formula, space group, method, remark, total spin moment [μB per formula unit]
PaHCl2, R3m, r2SCAN+rVV10, -, 2.0
PdAsP, P213, r2SCAN, -, 0.00
In2WN4, R-3, HSE06, -, 0.00
ScAlGe, Cmcm, r2SCAN, -, 0.00
VWO5, I4mm, PBE, doubtful, 0.22
NpH2, Fm-3m, r2SCAN, -, 0.00
Nb2Si, I4/mcm, r2SCAN, -, 0.00
Hf2Co2Ga, P4/mbm, r2SCAN, -, 0.00